Computed values

1. CaIn<sub>6</sub>Sn<sub>2</sub> intermetallic (P-3m1, #164), 119Sn nuclear gamma resonance (NGR) spectrum: r2SCAN δ(Sn) relative to CaSnO<sub>3</sub> or SnO<sub>2</sub> 2.43 mm/s, Mössbauer quadrupole splitting of tin 0.37 mm/s, zz component of the Sn electric-field-gradient tensor in its principal axis system -4.49 ×10²¹ V/m², (V<sub>xx</sub> − V<sub>yy</sub>)/V<sub>zz</sub> at the Sn site 0.00
2. KSb2Se4 (P-1): r2SCAN+rVV10 mean atomic volume 29.1 Å³ per atom
3. aluminum silicide Al<sub>5</sub>Si (P-62m, #189): r2SCAN zz component of the Si electric-field-gradient tensor in its principal axis system -0.04 ×10²¹ V/m²
4. AgP<sub>3</sub>S<sub>6</sub> (P2/c, #13): r2SCAN+rVV10 formation energy per atom -0.19 eV/atom
5. Mg<sub>2</sub>(SO<sub>3</sub>)(SO<sub>4</sub>) (P-1, #2): r2SCAN (remark: without LO-TO splitting) ω<sub>max</sub>(Γ) 1254 cm-1
6. Co16CrGe7O32 (P-43m): HSE06 calculated E<sub>g</sub> 3.18 eV
7. hafnium zirconium antimonide HfZr<sub>3</sub>Sb<sub>4</sub> (P3m1, #156): r2SCAN bandgap calculated with spin–orbit coupling (SOC) 0.00 eV
8. BaGeF (R-3m): PBEsol formation energy per atom -2.21 eV/atom
9. MgZn2Se3 (Cc), (101) surface, ending in MgZn2Se3 over MgZn2Se3, from the bulk band edges: HSE06 surface ionisation energy 6.43 eV
10. CdSnSSe (P6<sub>3</sub>mc, #186): DD-RSH-CAM threshold energy for strong absorption (10 per micrometer) 2.057 eV, optical reflectivity at a wavelength of 589 nm 27.65 %, index of refraction at 589 nm 3.127, extinction coefficient κ (λ = 589 nm) 0.505, index of refraction at 193 nm 1.868, extinction coefficient κ (λ = 193 nm) 1.706
11. Mn<sub>2</sub>NbO<sub>3</sub>(PO<sub>4</sub>) (Cm, #8): r2SCAN+U energy above the ground-state hull 31 meV per atom, D<sub>calc</sub> 4.08 g/cm3
12. rubidium gallium oxide RbGaO<sub>2</sub> (I-42d, #122): PBEsol lowest Γ-point phonon frequency excluding acoustic modes (imaginary reported as negative) 84.24 cm-1, one-third of the trace of the high-frequency dielectric tensor 3.306, long-wavelength refractive index n<sub>∞</sub> averaged over polarisation directions 1.818, optical anisotropy Δn (n<sub>e</sub> − n<sub>o</sub>) -0.028